According to MACE-MPA-0 (machine-learned potential), AgGaSe₂ (silver gallium selenide) (space group Pmn2₁, #31) has a conventional cell volume of 211.0 Å³ and a number of formula units Z of 2.

At the DFT-r2SCAN level, intermetallic Hf₂Ru₃In₂ (space group I4/mmm, #139) shows a conventional cell volume (Z = 2) of 245.4 Å³.

According to DFT-r2SCAN, MnP-type FeP (space group Pnma) has a conventional cell volume of 90.70 Å³ and a number of formula units Z of 4.

At the PBE+U level, Gd3Co3Ga (space group Cmcm) shows a conventional cell volume (28 atoms) of 546.6 Å³.

According to DFT-PBEsol, PbSi₅C₆ (space group P3m1, #156) has a conventional cell volume of 138.3 Å³, a number of atoms in the cell of 12 and a volume per atom of 11.52 Å³.

According to PET-OMAD-S (machine-learned potential), LaIrGe3 (space group I4mm) has a conventional cell volume of 194.7 Å³ and a number of formula units Z of 2.

At the DFT-PBE level, TiIn2 (space group I4/mmm) shows a conventional cell volume (Z = 2) of 130.3 Å³.

According to PET-MAD-S 1.6 (machine-learned potential), K₂CaHfSe₄ (potassium calcium hafnium selenide) (space group P2/m, #10) has a conventional cell volume (8 atoms) of 221.6 Å³.

At the DFT-r2SCAN level, Ga2STe2 (space group Imm2) shows a conventional cell volume of 292.5 Å³, a number of formula units Z of 2 and a volume per atom of 29.25 Å³.

At the r2SCAN+D4 level, SBr₂ (space group P2₁, #4) shows a conventional cell volume of 183.7 Å³ and a number of atoms in the cell of 6.

According to DFT-HSE06, sulvanite TaCu₃S₄ has a conventional cell volume of 173.4 Å³ and a number of formula units Z of 1.

According to HISS, LuCuP₂ (lutetium copper phosphide) (space group P4/nmm, #129) has a conventional cell volume (Z = 2) of 128.4 Å³.

At the DFT-r2SCAN level, Cd8SeTe7 (space group Pmm2) (remark: doubtful: two programs disagree under PBEsol) shows a conventional cell volume of 550.6 Å³ and a number of formula units Z of 1.

According to WC, β-Ga₂O₃ has a conventional cell volume of 214.5 Å³ and a number of formula units Z of 4.

At the DFT-r2SCAN level, SrMnCoP2 (space group I-4m2) shows a conventional cell volume (Z = 2) of 165.3 Å³.

According to DFT-r2SCAN, intermetallic MnPt₆Sn (space group P4/mmm, #123) has a conventional cell volume of 125.2 Å³ and a number of atoms in the cell of 8.

According to r2SCAN+rVV10, BaLu₂S₄ (barium lutetium sulfide) (space group Amm2, #38) has a conventional cell volume (14 atoms) of 374.8 Å³.

According to DFT-PBEsol, Cs2YAgCl6 (space group Fm-3m) has a conventional cell volume of 1180 Å³, a number of formula units Z of 4 and a volume per atom of 29.49 Å³.

At the DFT-PBE level, intermetallic Lu₁₂Fe₃In₂ (space group I4/mmm, #139) shows a conventional cell volume (Z = 2) of 837.8 Å³.

According to r2SCAN+U, MnCrF3 (space group Pm-3m) has a conventional cell volume (5 atoms) of 70.70 Å³.

At the rev-vdW-DF2 level, TlF (thallium fluoride) (space group Pbcm, #57) shows a conventional cell volume (8 atoms) of 172.7 Å³.

At the HISS level, Y₄GaN₅ (yttrium gallium nitride) (space group C2/m, #12) shows a conventional cell volume (20 atoms) of 269.8 Å³.

At the DFT-r2SCAN level, TiMgON (space group P4/nmm, #129) shows a conventional cell volume (Z = 4) of 150.6 Å³.

According to SOGGA, ZrTi₃C₄ (zirconium titanium carbide) (space group Cmmm, #65) has a conventional cell volume of 169.2 Å³, a number of formula units Z of 2 and a volume per atom of 10.58 Å³.